Simulation summary

TbWN₃ (P2₁/m) by DFT-r2SCAN => ΔE_f -1.21 eV/atom
Cs₂HgH₂Br₆ (C2/m) by r²SCAN+rVV10 => ΔE_f -0.98 eV/atom
Ag₂Cu₃ (C2/m) by MACE-MPA-0 (machine-learned potential) => ΔE_f 0.10 eV/atom
CsAgSe (P6₃/mmc) by BEEF-vdW => ΔE_f -0.73 eV/atom